When Al2B3HO8 (space group Pnma) is calculated with r2SCAN, the unit cell volume (56 atoms) is 700.0 Å³.